Computed values

ZnSr2O3 [#62], native O interstitial (O_i) by r2SCAN with HSE06 band edges (remark: further charges may be stable) → (+/0) charge transition level above the VBM 0.65 eV, (+/0) charge transition level below the CBM 3.64 eV, (0/2-) charge transition level above the VBM 2.76 eV, (0/2-) charge transition level below the CBM 1.54 eV